Computed values

hexagonal WS2(0001)/trigonal GaPO4(0001) interface | r2SCAN+rVV10 | work of separation: 0.29 J/m2
Cu2HgSe2SiTe2 (space group C2), H_i defect | r2SCAN+rVV10, against HSE06's band edges | trap depth of the deepest defect level, relative to the nearest band edge: 0.40 eV | donor depth below E_c: 0.40 eV | acceptor energy level E_A measured from the top of the valence band: 0.43 eV | H⁺ interstitial formation energy at the valence band edge: 1.30 eV
BaZnMn2F8 (space group P2/m) | r2SCAN+U shifted to the HSE06 gap | principal refractive index at 589 nm (32° from a): 1.51 | RI at 589 nm (34° from the c axis): 1.52 | b-axis refractive index at 589 nm: 1.54
Cu2SnTe3 (space group Imm2) | r2SCAN+rVV10 | compression modulus: 54 GPa
FeRh2O6 (space group P-31m) | r2SCAN+U | Fe 3d projected DOS at the Fermi level (states/eV per Fe atom): 0.073 | Rh 4d projected DOS at the Fermi level (states/eV per Rh atom): 0.79 | O 2p projected DOS at the Fermi level (states/eV per O atom): 0.29
GaNiPdPt (space group F-43m) | r²SCAN | plasma frequency: 3.91 eV | Fermi velocity v_F (rms): 3.64 ×10⁵ m/s | ρ·λ: 12.9 ×10⁻¹⁶ Ω m²
Hf6Nb2WIn3 (space group Cmmm) | HSE | V/N: 20.7 Å³ per atom
ordered Ba0.5Ca0.5O2 (space group P-1), hole-type charge carriers | r2SCAN with spin–orbit coupling | maximum power factor per unit relaxation time (PF/τ) at 300 K: 22 ×10¹⁰ W/(m K² s) | maximum power factor per unit relaxation time (PF/τ) at 600 K: 47 ×10¹⁰ W/(m K² s) | maximum power factor per unit relaxation time (PF/τ) at 900 K: 56 ×10¹⁰ W/(m K² s)
BiMg2O6P (space group Pnma), Cl_O defect, site 8d at 0.0 0.5 0.83, in the growth that favours it most | r2SCAN with HSE06 band edges | energy of formation for net charge +1 with the electron chemical potential at the VBM: -0.11 eV | energy of formation for net charge 0 with the electron chemical potential at the VBM: 3.99 eV | energy of formation for net charge -1 with the electron chemical potential at the VBM: 8.61 eV
AuZn3 (space group Pm-3n) | r²SCAN | smallest zinc–zinc separation d_min: 2.57 Å | shortest Au–Zn bond length: 2.67 Å
BMgNi3 (space group Pm-3m) | r²SCAN | mass density: 6.26 g/cm³
Ti4CO (space group I41md), (110) surface, ending in 2 Ti over CO | r²SCAN | outward relaxation of surface Ti atoms relative to the slab center: -0.28 Å
CoCsH6Mg (space group P312) | r²SCAN | rate of change of the band gap with pressure: 49.6 meV/GPa | calculated bandgap volume deformation potential α_V: -1.56 eV | calculated a_V (lowest direct gap): -1.26 eV | hydrostatic bulk modulus: 31.5 GPa
ordered Ge0.5Sn0.5S0.25Te0.75 (space group P4mm) | v2-sregTM (remark: doubtful: the gap is so narrow that the bands may be inverted) | reciprocal of the direction-averaged inverse hole effective mass: 0.111 m_e
CuLaPdSb2 (space group P4/nmm), neutral B_i defect, 40-atom cell, from the pure elements | r2SCAN+D3(BJ) | E_form: 2.33 eV
CrN2Th (space group P4/mmm) | r²SCAN | ΔE_f: -1.37 eV atom⁻¹
Ag15Al4Sn (space group P4/mmm) | r²SCAN | shortest Ag–Al bond length: 2.84 Å | smallest silver–silver separation d_min: 2.85 Å | shortest Ag–Sn bond length: 2.91 Å
monolayer Bi2Te3 on Ru(0001) | r2SCAN+rVV10 (remark: the sheet didn't stay whole) | work of separation without relaxation: 2.434 J/m2 | sheet-to-surface distance: 2.286 Å | contact work function: 5.214 eV | vacuum level with the sheet relative to that without it: -0.639 eV
Ba3Sb2Se7 (space group C2/c) | r2SCAN+rVV10 | B/G ratio: 1.55 | longitudinal sound velocity: 2.98 km/s | v_t: 1.76 km/s | average elastic wave velocity v_m: 1.95 km/s | T_Debye: 183 K | minimum phonon thermal conductivity: 0.36 W/mK
Y2RuAg2 (space group I4/mmm) | r²SCAN | calculated band gap: 0.00 eV
K2O3Zn2 (space group P2_1/c) | HSE | calculated E_g (direct): 3.15 eV
In4RuSc5 (space group P4/mmm) | r²SCAN | DOS at the Fermi level: 0.53 per eV per atom
CaMnO12Sr3Ti3 (space group Pma2) | r2SCAN+U shifted to the HSE06 gap | n(0): 2.28 | ε_∞: 5.20 | refractive index at 589 nm: 2.40 | long-wavelength refractive-index anisotropy: 0.033 | optical anisotropy Δn (589 nm): 0.068 | direct optical absorption onset E_onset at 1 μm⁻¹: 2.81 eV
4H-SiC (space group P63mc), Ba on Si's site, site 2a at 0 0 0 | DD-RSH-CAM | (-1/-2) double acceptor level above the valence band: 2.12 eV | (-1/-2) double acceptor level below the conduction band: 1.23 eV